Computed values

Electrons in the conduction band of monoclinic Sm2(CN2)3 [C2/m] was studied in r²SCAN with spin–orbit coupling, where its Seebeck coefficient at 600 K (doping 1e+18 per cm³) equals -660 μV/K, its Seebeck coefficient at 600 K (doping 1e+19 per cm³) equals -461 μV/K, its Seebeck coefficient at 600 K (doping 1e+20 per cm³) equals -264 μV/K and its Seebeck coefficient at 600 K (doping 1e+21 per cm³) equals -75 μV/K.

Electrons in the conduction band of monoclinic Ba2Ti3O8 [C2/m] was studied in r²SCAN with spin–orbit coupling, where its Seebeck coefficient at 600 K (doping 1e+18 per cm³) equals -778 μV/K, its Seebeck coefficient at 600 K (doping 1e+19 per cm³) equals -579 μV/K, its Seebeck coefficient at 600 K (doping 1e+20 per cm³) equals -381 μV/K and its Seebeck coefficient at 600 K (doping 1e+21 per cm³) equals -188 μV/K.

Within r²SCAN with spin–orbit coupling, positive charge carriers (holes) in monoclinic Zn3Te2Se [Cc] is found to have a Seebeck coefficient at 600 K (doping 1e+18 per cm³) of 567 μV/K, a Seebeck coefficient at 600 K (doping 1e+19 per cm³) of 371 μV/K, a Seebeck coefficient at 600 K (doping 1e+20 per cm³) of 190 μV/K and a Seebeck coefficient at 600 K (doping 1e+21 per cm³) of 65 μV/K.

Within HSE06 with spin–orbit coupling, electrons in the conduction band of orthorhombic Ca2Al2O5 (dicalcium aluminate) [Fmmm] is found to have a Seebeck coefficient at 600 K (doping 1e+18 per cm³) of -486 μV/K, a Seebeck coefficient at 600 K (doping 1e+19 per cm³) of -290 μV/K and a Seebeck coefficient at 600 K (doping 1e+20 per cm³) of -119 μV/K.